Computed values

Compound; Space group; Functional; Remark; Result
NaPb; P4/mmm; DFT-PBEsol; -; "unit cell volume 54.69 Å³; number of formula units Z 1"
cubic Rb2Te; -; r2SCAN+rVV10; -; cell volume V (12 atoms) 608.9 Å³
In5GaO8; F-43m; r2SCAN+rVV10; -; "cell volume 752.6 Å³; number of formula units Z 4"
Li3TaO4; C2/m; DFT-PBEsol; -; volume of the conventional unit cell (Z = 2) 148.4 Å³
ordered HfSeTe0.5S0.5; Pm; r2SCAN+D3(BJ); -; "volume of the conventional unit cell (6 atoms) 158.6 Å³; volume per atom 26.43 Å³"
V6Co6B; Fd-3m; DFT-PBE; -; conventional cell volume (104 atoms) 1200 Å³
CuCdGe2O6; R3; DFT (LDA); doubtful; "cell volume (hexagonal axes) 310.8 Å³; number of atoms in the cell 30"
SiGeO4; Pnc2; DFT-r2SCAN; -; "cell volume 100.8 Å³; number of formula units Z 2"
GaGeSb2; R-3m; DFT-PBEsol; -; cell volume V (hexagonal axes, Z = 3) 280.3 Å³
CoRh4Pt; P4/mmm; DFT-r2SCAN; -; volume of the unit cell (6 atoms) 81.84 Å³
HfMo6P4; P-6m2; DFT-r2SCAN; -; volume of the unit cell (Z = 1) 162.1 Å³
Tl3BS3; P21/m; DFT-r2SCAN; -; "conventional cell volume (Z = 2) 364.3 Å³; volume per atom 26.02 Å³"
alpha-GeSe; Pnma; DFT (LDA); doubtful: it relaxed to a cell whose proportions differ from the given one's by over 8%; "volume of the unit cell 171.1 Å³; number of atoms in the cell 8"
TiAuAl; P63/mmc; r2SCAN+rVV10; -; unit-cell volume (Z = 2) 97.32 Å³
V2CdC; P-3m1; DFT-r2SCAN; -; unit-cell volume (Z = 4) 213.9 Å³
Ta2Se5; Cmmm; DFT-PBE; -; "cell volume 403.2 Å³; number of atoms in the cell 14"
Pb2HfZrO6; R3m; SevenNet-l3i5+D3(BJ) (machine-learned potential); -; "volume of the conventional unit cell (hexagonal axes) 439.7 Å³; number of atoms in the cell 30"
SrSmCrRuO6; P2/c; DFT-r2SCAN; -; "unit cell volume 233.0 Å³; number of atoms in the cell 20; volume per atom 11.65 Å³"
double perovskite Ba2MnMoO6; Fm-3m; DFT-PBE; -; unit cell volume (40 atoms) 553.5 Å³
TiGeTe; P4/nmm; DFT-r2SCAN; -; "unit cell volume 130.4 Å³; number of atoms in the cell 6"
BaNiGe; Pnma; DFT-r2SCAN; -; unit-cell volume (12 atoms) 302.5 Å³
ordered Mg0.25Cd0.5Zn0.25Te0.25S0.75; P1; PET-OMat-S (machine-learned potential); -; "volume of the conventional unit cell 208.4 Å³; number of atoms in the cell 8"
Fe6RhPd3; C2/m; DFT-r2SCAN; -; cell volume (40 atoms) 534.0 Å³
K2BaHgSb2; Pmc21; PBE0; -; volume of the conventional unit cell (12 atoms) 446.3 Å³
NaLiCO3; P1; DFT-r2SCAN; -; "conventional cell volume (Z = 9) 576.2 Å³; volume per atom 10.67 Å³"
ThMnZnSi; Cmcm; DFT-r2SCAN; -; "cell volume 308.0 Å³; number of atoms in the cell 16"
ZrFe4Au; F-43m; DFT-r2SCAN; -; volume of the conventional unit cell (Z = 4) 339.4 Å³
ScBi3As4; Pc; r2SCAN+rVV10; -; unit-cell volume (80 atoms) 2110 Å³
InBiSe2; C2/c; DFT-PBEsol; -; volume of the unit cell (Z = 4) 444.3 Å³
C13H20N2O; P-1; r2SCAN+rVV10; -; "unit cell volume 556.6 Å³; number of formula units Z 2"
Zr5Pt4Au; P4/mmm; DFT-PBEsol; -; cell volume V (10 atoms) 178.0 Å³
C6O3N6; P21; r2SCAN+rVV10; -; conventional cell volume (Z = 2) 375.3 Å³